DFT results

TiSCl (Pmmn) by r2SCAN+rVV10 → sliding energy barrier 5.42 meV/Å², sliding barrier ΔE_slide (larger value if there are two inequivalent gaps) 5.42 meV/Å²
Al2CCl2 (R-3m, #166) by r2SCAN+rVV10 → sliding energy barrier 0.86 meV/Å², sliding barrier ΔE_slide (larger value if there are two inequivalent gaps) 0.86 meV/Å²
TaW2ReS8 (Cm, #8) by vdW-DF3-opt2 → sliding energy barrier 2.32 meV/Å²
AlSCl (P-3m1, #164) by optB86b-vdW → sliding energy barrier 0.80 meV/Å², sliding barrier ΔE_slide (larger value if there are two inequivalent gaps) 1.25 meV/Å²
SbTeSe (C2/m, #12) by r2SCAN+D4 → sliding energy barrier 1.61 meV/Å², sliding barrier ΔE_slide (larger value if there are two inequivalent gaps) 1.61 meV/Å²